{"formula": "Al2Ga4P3As3", "sg": "P1, #1", "xc": "PBEsol", "unit cell volume (Z = 1) [Å³]": 257.3}
{"formula": "platinum monocarbide", "sg": "P-1, #2", "xc": "r2SCAN+rVV10", "unit cell volume (80 atoms) [Å³]": 956.0, "volume per atom [Å³]": 11.95}
{"formula": "Sr3MoO6", "sg": "R-3, #148", "xc": "r2SCAN", "unit cell volume (hexagonal axes, 60 atoms) [Å³]": 955.8, "volume per atom [Å³]": 15.93}
{"formula": "AgCu5", "sg": "P-3m1", "xc": "r2SCAN", "unit cell volume (6 atoms) [Å³]": 75.55, "volume per atom [Å³]": 12.59}
{"formula": "RbHg2", "sg": "Imma, #74", "xc": "MACE-MPA-0 (machine-learned potential)", "unit cell volume [Å³]": 454.0, "number of atoms in the cell": 12}
{"formula": "Ba3Pb5", "sg": "Cmcm", "xc": "PBEsol", "unit cell volume (32 atoms) [Å³]": 1134}
{"formula": "Hf3ON2", "sg": "R-3m", "xc": "r2SCAN", "unit cell volume (hexagonal axes, Z = 3) [Å³]": 210.6, "volume per atom [Å³]": 11.70}
{"formula": "ZrCd", "sg": "P4/nmm, #129", "xc": "r2SCAN+rVV10", "unit cell volume (4 atoms) [Å³]": 86.04}
{"formula": "HfNb2TaN4", "sg": "P3m1, #156", "xc": "PBEsol", "unit cell volume (8 atoms) [Å³]": 85.22}
{"formula": "HfMoN", "sg": "P3m1, #156", "xc": "PET-OMAD-S (machine-learned potential)", "unit cell volume (Z = 1) [Å³]": 40.07}
{"formula": "Sn2SiO4", "sg": "P2", "xc": "r2SCAN+rVV10", "unit cell volume [Å³]": 1173, "number of atoms in the cell": 77}
{"formula": "LaCuOS", "sg": "P4/nmm", "xc": "MS0", "unit cell volume [Å³]": 134.2, "number of formula units Z": 2}
{"formula": "Ni6Cu5Al", "sg": "Immm, #71", "xc": "MACE-MPA-0 (machine-learned potential)", "unit cell volume (24 atoms) [Å³]": 275.9, "volume per atom [Å³]": 11.50}
{"formula": "strontium hydroxide iodide", "sg": "Pnma, #62", "xc": "r2SCAN", "unit cell volume [Å³]": 357.6, "number of atoms in the cell": 16, "volume per atom [Å³]": 22.35}
{"formula": "Ti5TaN6", "sg": "P-3m1, #164", "xc": "SevenNet-l3i5 (machine-learned potential)", "unit cell volume [Å³]": 117.6, "number of formula units Z": 1, "volume per atom [Å³]": 9.802}
{"formula": "TiNiCu", "sg": "I4mm, #107", "xc": "EAM (force field)", "remark": "doubtful: it relaxed to a cell whose proportions differ from the given one's by over 8%", "unit cell volume [Å³]": 81.11, "number of formula units Z": 2, "volume per atom [Å³]": 13.52}
{"formula": "Pt3Te2Se", "sg": "R32", "xc": "PBEsol", "unit cell volume (hexagonal axes, 36 atoms) [Å³]": 734.1, "volume per atom [Å³]": 20.39}
{"formula": "BaAlSiH", "sg": "P3m1", "xc": "PBEsol", "unit cell volume [Å³]": 81.69, "number of formula units Z": 1}
{"formula": "matlockite-type BaFBr", "sg": "P4/nmm", "xc": "PBEsol", "unit cell volume (6 atoms) [Å³]": 148.1}
{"formula": "Li2Ba6Cd2S9", "sg": "P3m1", "xc": "PBEsol", "unit cell volume (19 atoms) [Å³]": 522.9}
{"formula": "Rh3CuAl4", "sg": "P4/mmm, #123", "xc": "SevenNet-0 (machine-learned potential)", "unit cell volume [Å³]": 107.7, "number of atoms in the cell": 8, "volume per atom [Å³]": 13.46}
{"formula": "Ge5Si9", "sg": "R3m, #160", "xc": "LDA", "unit cell volume (hexagonal axes, 42 atoms) [Å³]": 871.4}
{"formula": "MgAl2Te4", "sg": "Ama2, #40", "xc": "HSE06", "unit cell volume [Å³]": 917.4, "number of atoms in the cell": 28}
{"formula": "D022 vanadium trialuminide", "sg": "I4/mmm, #139", "xc": "HSE06", "unit cell volume (Z = 2) [Å³]": 115.0}
{"formula": "ordered Hf1.5Ti0.5Ni", "sg": "Fmm2, #42", "xc": "PBE", "unit cell volume (24 atoms) [Å³]": 415.0, "volume per atom [Å³]": 17.29}
{"formula": "ordered Mg0.5Hg0.25Zn0.25O", "sg": "I4mm, #107", "xc": "MACE-MPA-0 (machine-learned potential)", "unit cell volume (32 atoms) [Å³]": 379.4}
{"formula": "Cs2CoO3", "sg": "Cmcm, #63", "xc": "r2SCAN+U", "unit cell volume (24 atoms) [Å³]": 537.4, "volume per atom [Å³]": 22.39}
{"formula": "YAg8Ga7Te8S8", "sg": "P1, #1", "xc": "HSEsol", "unit cell volume [Å³]": 815.7, "number of formula units Z": 1}
{"formula": "NaCdBi", "sg": "F-43m, #216", "xc": "rSCAN", "unit cell volume [Å³]": 360.4, "number of atoms in the cell": 12, "volume per atom [Å³]": 30.03}
{"formula": "MgZrTa2O8", "sg": "C2/c, #15", "xc": "PBEsol", "unit cell volume [Å³]": 547.7, "number of atoms in the cell": 48}
{"formula": "ZnBeSe2", "sg": "I-42d", "xc": "HSE06", "unit cell volume [Å³]": 317.8, "number of formula units Z": 4, "volume per atom [Å³]": 19.86}
{"formula": "Hg2Zn", "sg": "P-3m1, #164", "xc": "HSE06", "unit cell volume (Z = 1) [Å³]": 64.85, "volume per atom [Å³]": 21.62}